Calculated properties

SrMn5Cl12 in C2/m | HSE06 hybrid DFT | max. abs. magnetic moment per Mn atom (within atomic spheres): 4.53 μB
low-temperature 2H-BaMnO3 | r2SCAN+U | conduction-band effective mass parallel to the ab plane: 7.5 m₀ | electron effective mass me* along the c direction: 1.9 m₀